Simulation summary

[MACE-MPA-0+D3(BJ) (machine-learned potential)] Zr3Sr2BaO9 [P4/mmm, no. 123]: cell volume (Z = 1) = 221.3 Å³
[PET-OMAD-S (machine-learned potential)] KYTe2 [R-3m]: conventional cell volume (hexagonal axes) = 410.1 Å³, number of atoms in the cell = 12
[PBEsol] rock-salt zirconium(III) nitride: unit-cell volume = 94.33 Å³, number of formula units Z = 4
[HSE06] Al5C3N [P63/mmc]: cell volume = 198.9 Å³, number of atoms in the cell = 18